DFT results

Crystal	Space group	Theory	Result
Hf2CrCo3	R-3m	r²SCAN + spin-orbit coupling	Cr orbital moment for magnetization along the c axis -0.061 μ_B; Co orbital moment for magnetization along the c axis 0.094 μ_B; local orbital moment on Cr for spin quantisation along the a axis -0.021 μ_B; local orbital moment on Co for spin quantisation along the a axis 0.092 μ_B
Fe1 Pd1 Pt1 V1	I-4m2	r²SCAN + spin-orbit coupling	local orbital moment on V for spin quantisation along the a axis 0.016 μ_B
Ir1 O6 Ru1 Sr2	R-3	r²SCAN + spin-orbit coupling	Ru orbital moment for magnetization along the c axis 0.029 μ_B; Ir orbital moment for magnetization along the c axis 0.044 μ_B; O orbital moment for magnetization along the c axis 0.004 μ_B; local orbital moment on Ru for spin quantisation along the a axis 0.032 μ_B; local orbital moment on Ir for spin quantisation along the a axis 0.062 μ_B; local orbital moment on O for spin quantisation along the a axis 0.007 μ_B
B3 Co1 Mn1	Cmcm	r²SCAN + spin-orbit coupling	Co orbital moment for magnetization along the c axis 0.011 μ_B
Co3 Rh3 V2	Pmmm	r²SCAN + spin-orbit coupling	V orbital moment for magnetization along the c axis -0.016 μ_B
Fe2 Ir9 Ru1	P4/mmm	r²SCAN + spin-orbit coupling	local orbital moment on Fe for spin quantisation along the a axis 0.073 μ_B; Fe orbital moment for magnetization along the c axis 0.085 μ_B
Fe5Al3	Im-3m	r²SCAN + spin-orbit coupling	local orbital moment on Al for spin quantisation along the a axis 0.003 μ_B
Co1 Mn1 Si2	P21	r²SCAN + spin-orbit coupling	orbital moment μ_L of Co for b-axis magnetisation 0.018 μ_B
CoIrSi	Pnma	r²SCAN + spin-orbit coupling	orbital moment μ_L of Ir for b-axis magnetisation 0.004 μ_B
LaV(PO4)2	C2/m	r²SCAN + spin-orbit coupling	orbital moment μ_L of V for b-axis magnetisation -0.038 μ_B
Cu1 Mg1 O6 Pt2	Cmmm	r²SCAN + spin-orbit coupling	local orbital moment on Cu for spin quantisation along the a axis 0.014 μ_B; orbital moment μ_L of Cu for b-axis magnetisation 0.012 μ_B
Al2 Ir1 Mn2 Rh1 Ti2	P-4m2	r²SCAN + spin-orbit coupling	Ti orbital moment for magnetization along the c axis 0.002 μ_B; Ir orbital moment for magnetization along the c axis 0.003 μ_B; local orbital moment on Ti for spin quantisation along the a axis 0.000 μ_B